Computed values

r²SCAN+rVV10 predicts that CsFe₂Se₃ (space group Cmcm) has a field gradient Vzz (Cs) of -1.48 ×10²¹ V/m², a field gradient's asymmetry (Cs) of 0.95, a quadrupole coupling size (Cs) of 0.123 MHz, a highest NQR line (Cs) of 0.024 MHz, a field gradient Vzz (Fe) of 3.42 ×10²¹ V/m² and a field gradient's asymmetry (Fe) of 0.71.

r²SCAN gives Zr2CrNiIr2Al2 (space group P-4m2) a nearest neighbours (Ir–Al) of 2.70 Å, a nearest neighbours (Ni–Al) of 2.70 Å, a nearest neighbours (Zr–Ir) of 2.71 Å, a nearest neighbours (Zr–Ni) of 2.71 Å and a nearest neighbours (Zr–Cr) of 2.75 Å.

r²SCAN gives AgGeF₆ (space group P1̄) a vibrational free energy (50 K) of 55 meV/atom, a vibrational free energy (100 K) of 52 meV/atom, a vibrational free energy (200 K) of 39 meV/atom, a vibrational free energy (298 K) of 18 meV/atom, a vibrational free energy (600 K) of -85 meV/atom and a vibrational free energy (1000 K) of -278 meV/atom.

DD-RSH-CAM gives a Se vacancy (V_Se) in Ba₂GeTe₂Se₂ (space group P2₁/m) (remark: further charges may be stable) a transition level above valence band (+2/0) of 0.68 eV and a transition level below conduction band (+2/0) of 1.25 eV.

r²SCAN predicts that Cs₂RbPaF₈ (space group I4̄m2) has an electrons per atom (filled shells, Cs 5p) of 5.9, a band centre from the valence band top (filled shells, Cs 5p) of -4.24 eV, an electrons per atom (filled shells, Rb 4p) of 6.0, a band centre from the valence band top (filled shells, Rb 4p) of -6.84 eV, an electrons per atom (filled shells, Pa 6d) of 1.3 and a band centre from the valence band top (filled shells, Pa 6d) of -2.34 eV.

G₀W₀@r²SCAN predicts that BaZnS2 (space group Pnma) (start: r²SCAN, carriers: electrons) has an electron mass by G0W0, in the lightest direction of 0.32 mₑ, an electron mass by G0W0, in the heaviest direction of 1.06 mₑ, a density-of-states mass of the electrons by G0W0 of 0.54 mₑ, an assured density-of-states mass of the electrons by G0W0 of 0.54 mₑ, a complexity factor of the electrons by G0W0 of 1.1 and an assured complexity factor of the electrons by G0W0 of 1.1.

r²SCAN predicts that hexagonal Pd₂Si has a resistivity at 300 K (a) of 25 μΩ cm and a resistivity at 300 K (c) of 18 μΩ cm. As measured, Pd2Si (P-62m) has a resistivity of 18.91 μΩ cm (single crystal, in the basal plane, 293 K) and a resistivity of 13.73 μΩ cm (single crystal, along c, 293 K).

r²SCAN+rVV10 shifted to the HSE06 gap gives MgAl₂Te₂Se₂ (space group P1) a refractive index at 589 nm (at 20° from a) of 2.53, a refractive index at 589 nm (at 13° from b) of 2.57 and a refractive index at 589 nm (at 47° from c) of 2.59.